## La5RuAg2 in Pbam
r2SCAN results
conventional cell volume (16 atoms): 477.9 Å³
volume per atom: 29.87 Å³

## BaBiO2(NO3) in Cm
r2SCAN results
cell volume V (32 atoms): 533.1 Å³
volume per atom: 16.66 Å³

## rhombohedral AcBiCd2O6 in R3, No. 146
r2SCAN results
conventional cell volume (hexagonal axes, Z = 3): 457.2 Å³

## orthorhombic As2O3 in Pna21, No. 33
r2SCAN+D4 results
unit cell volume (20 atoms): 330.2 Å³

## trigonal Br2Cs3I in P-3m1, No. 164
r2SCAN results
cell volume V: 313.2 Å³
number of atoms in the cell: 6
volume per atom: 52.19 Å³

## monoclinic Pt2S2Se4Ti in Cm, No. 8
rev-vdW-DF2 results
cell volume V (Z = 2): 370.9 Å³

## KMgAsO4 in P63
r2SCAN results
unit cell volume: 673.7 Å³
number of atoms in the cell: 42

## Fe4Co6Mn5Ni in Fmmm
PET-OMat-S (machine-learned potential) results
conventional cell volume (64 atoms): 700.9 Å³